DFT results

crystal; space group; method; distance between the nearest zirconium and selenium atoms [angstrom]; distance between the nearest silver and selenium atoms [angstrom]
Ag4ZrSe4; I-42m; r2SCAN+rVV10; 2.56; 2.66